crystal; symmetry; system; functional; remark; result
MoN₂F₄; #2; uniaxially strained by +1.6% along [100]; LDA; -; net magnetization 0.29 Bohr magnetons per atom
Ir₃Ca₂Si; #166; -; r2SCAN; -; "cell parameter a 5.495 Å; cell length c 11.84 Å"
Nb₂Mg₂O₇; #12; -; HSE06; -; calculated minimum direct band gap 5.13 eV
SrScB₂O₆; #148; -; r2SCAN; without LO-TO splitting; highest optical phonon frequency at Γ 1226 cm⁻¹